Simulation summary

Crystal	Space group	Theory	Result
Rb$_2$Cm$_3$O$_6$	C2/m	r2SCAN	unit cell volume 435.4 Å³; number of atoms in the cell 22
Pb$_4$SeTe$_3$	Pmmm	r2SCAN	unit cell volume 268.5 Å³; number of formula units Z 1; volume per atom 33.56 Å³
ThSi2-type BaGe$_2$	-	r2SCAN	unit cell volume (12 atoms) 338.3 Å³
PdPt$_7$Sn	Imm2	MACE-MPA-0 (machine-learned potential)	unit cell volume 289.2 Å³; number of atoms in the cell 18
RuPdO$_2$	R$\bar{3}$m	HISS+SOC	unit cell volume (hexagonal axes) 140.1 Å³; number of atoms in the cell 12
LaO$_2$	I4/mmm	r2SCAN+D4	unit cell volume (Z = 2) 81.24 Å³
rock-salt TmAs	-	PBE0	unit cell volume 187.4 Å³; number of formula units Z 4
La$_4$LuZr$_3$Bi$_2$Sb$_2$	C2	PET-OMat-S (machine-learned potential)	unit cell volume 704.6 Å³; number of atoms in the cell 24; volume per atom 29.36 Å³
CuGaRhS$_4$	P4$_1$22	r2SCAN	unit cell volume (28 atoms) 486.1 Å³
DyNiIn$_2$	Cmcm	r2SCAN	unit cell volume (Z = 4) 334.4 Å³; volume per atom 20.90 Å³
Co$_4$SiP$_3$	Pm	r2SCAN	unit cell volume 90.08 Å³; number of atoms in the cell 8
TaMo8	I4/mmm	r2SCAN+SOC	unit cell volume 285.6 Å³; number of formula units Z 2